Formula & Symmetry & System & Method & Remark & Result \\
\hline
hexagonal intermetallic Y3RhAu2Zn3 & #189 & - & r2SCAN & - & resistivity times mean free path along worst axis 18.3 ×10⁻¹⁶ Ω m² \\
tetragonal intermetallic PtAuGa4 & #123 & - & r2SCAN & - & permittivity at 633 nm (ε1) -12; permittivity at 633 nm (ε2) 9.8 \\
orthorhombic intermetallic MgPdPt & #62 & - & r2SCAN & - & mean interband ε2 from 800 to 2500 nm 36 \\
triclinic ZrNH3F4 & #2 & - & r2SCAN+rVV10 & - & formation energy -2.48 eV/atom \\
hexagonal FrCdCl3 (francium cadmium chloride) & #194 & - & PBEsol & without LO-TO splitting & highest zone-center phonon 246 cm-1 \\
columbite cobalt niobate & - & temp. 300 K & r2SCAN+U & - & cubic forces at classical thermal displacements percent of harmonic 15; four phonon percent of heat carrying phonons scattering 4; tunnelling percent of conductivity 12 \\
Pt9Sn2Ge & P4/mmm & - & r2SCAN & metallic, and in good metals electrons carry most of the heat & bulk over shear modulus 3.90; longitudinal sound speed 4.09 km/s; transverse sound speed 1.79 km/s; mean sound speed 2.02 km/s; Debye temperature 239 K; minimum lattice thermal conductivity 0.67 W/(m K) \\
cubic intermetallic LuZrRu2 & #225 & - & r2SCAN & - & magnetic moment 0.00 μB/atom \\
cubic ScRhPdSb (scandium rhodium palladium antimonide) & #216 & - & r2SCAN & - & interband ε2 (0.5 eV) 34; interband ε2 (0.75 eV) 24; interband ε2 (1 eV) 15; interband ε2 (1.25 eV) 8.7; interband ε2 (1.5 eV) 19; interband ε2 (2 eV) 11 \\
tetragonal intermetallic Ta2MnPt9 & #123 & fixed Zr2MnPt9 cell & HSE06 & - & magnetic moment 0.42 μB/atom \\
tetragonal Ca5Sn3O (calcium tin oxide) & #140 & - & r2SCAN & - & magnetisation 0.019 T; spin polarisation at Fermi level 28 % \\
tetragonal Y2VO8As & #119 & n-type conduction & HSE06 + SOC & - & Seebeck coefficient at 300 K (doping 1e+18 per cm³) -584 μV/K; Seebeck coefficient at 300 K (doping 1e+19 per cm³) -386 μV/K; Seebeck coefficient at 300 K (doping 1e+20 per cm³) -198 μV/K; Seebeck coefficient at 300 K (doping 1e+21 per cm³) -58 μV/K \\